DFT results

1. BaLaGaHfO6 (I-4): r2SCAN unit cell volume (Z = 2) 261.8 Å³, volume per atom 13.09 Å³
2. Au3TaTe4 (P-43m): PBEsol cell volume V 238.6 Å³, number of atoms in the cell 8
3. VNbO4 (P-4m2): PBEsol unit cell volume (6 atoms) 58.84 Å³
4. Cs4Ca4AsPSb2 (Ama2): PET-OMat-S+D3(BJ) (machine-learned potential) cell volume 1847 Å³, number of formula units Z 4
5. RhIr3P2 (I41md): r2SCAN volume of the conventional unit cell 679.2 Å³, number of atoms in the cell 48
6. BaPbHf2O6 (R3): r2SCAN volume of the conventional unit cell (hexagonal axes) 432.9 Å³, number of formula units Z 3
7. pyrite-type ruthenium oxide: rVV10 volume of the unit cell (12 atoms) 118.6 Å³, volume per atom 9.884 Å³
8. Na3NbO4 (C2): r2SCAN unit-cell volume 241.6 Å³, number of atoms in the cell 16
9. NaNiF4 (Cmc21): r2SCAN+U cell volume V 285.8 Å³, number of atoms in the cell 24, volume per atom 11.91 Å³
10. InGa3P2As2 (Fmm2): PBEsol conventional cell volume 733.0 Å³, number of atoms in the cell 32
11. Zr4S7Te (R3m): vdW-DF3-opt1 unit cell volume (hexagonal axes) 851.7 Å³, number of atoms in the cell 36
12. Bi2SO6 (Ccce): r2SCAN+D3(BJ)-ATM unit cell volume (36 atoms) 475.3 Å³, volume per atom 13.20 Å³
13. CsCuMgTe2 (I-4m2): r2SCAN+rVV10 volume of the conventional unit cell (10 atoms) 308.5 Å³
14. monoclinic Pt3Si: PET-MAD-S 1.6 (machine-learned potential) unit cell volume (16 atoms) 239.5 Å³
15. Mo3S5Te (P3m1): rVV10 unit-cell volume 176.3 Å³, number of atoms in the cell 9
16. Nb2Mn2FeSi (Cmcm): r2SCAN cell volume V 326.9 Å³, number of formula units Z 4
17. strontium zinc oxide (SrZnO2) (R-3m): r2SCAN cell volume (hexagonal axes, Z = 3) 225.1 Å³
18. gallium(II) telluride (GaTe) (F-43m): LDA volume of the unit cell (8 atoms) 267.0 Å³
19. Tl6Fe3Cl14 (P1): r2SCAN+U+rVV10 cell volume 662.9 Å³, number of atoms in the cell 23
20. Sr2YTaF12 (C222): PET-MAD-S 1.6 (machine-learned potential) volume of the conventional unit cell (Z = 2) 450.1 Å³
21. HgZnS2 (R3m): PBEsol cell volume V (hexagonal axes) 266.5 Å³, number of atoms in the cell 12
22. lithium gallium telluride (LiGaTe2) (I4/mcm): PET-MAD-S 1.6 (machine-learned potential) volume of the conventional unit cell (Z = 4) 430.2 Å³, volume per atom 26.89 Å³
23. BaPb4Bi5Cu5O10Se5 (P4/n): r2SCAN+rVV10 volume of the conventional unit cell (60 atoms) 1099 Å³
24. CsCu3S2 (C2/m): LDA unit-cell volume (Z = 4) 432.7 Å³
25. InAlPAs (Pmm2): optB88-vdW cell volume (4 atoms) 101.0 Å³, volume per atom 25.24 Å³
26. InRh3V4O16 (P2/m): r2SCAN unit cell volume (Z = 1) 296.4 Å³, volume per atom 12.35 Å³
27. RaPbO3 (Pm-3m): r2SCAN+rVV10 unit cell volume (Z = 1) 80.55 Å³, volume per atom 16.11 Å³
28. Ba3Ca3Sr2Ta4O18 (P-6): PBEsol cell volume 463.2 Å³, number of atoms in the cell 30
29. WMoO6 (P21): PET-OMAD-S (machine-learned potential) unit cell volume 219.3 Å³, number of atoms in the cell 16
30. NiSi4 (R3m): PBEsol unit cell volume (hexagonal axes) 477.9 Å³, number of formula units Z 6
31. BaAl2Ge2 (I4/mmm): r2SCAN volume of the unit cell 232.8 Å³, number of atoms in the cell 10
32. HfCoNiSi2 (I-4m2): r2SCAN unit cell volume (Z = 2) 133.3 Å³